Computed values

Pd7InSn2 (space group I4/mmm) / DFT (r2SCAN) / elastic stiffness C11 165 GPa / elastic stiffness C12 124 GPa / elastic stiffness C13 127 GPa / elastic stiffness C33 165 GPa / elastic stiffness C44 48.9 GPa / elastic stiffness C66 57.5 GPa
Sn29Si31Bi10 (space group P3), no spin / DFT (r2SCAN) / volume 29.2 Å^3/atom